Computed values

With HSE, we obtain for lithium niobate-type GeO3Zn a theoretical min. direct gap of 3.630 eV.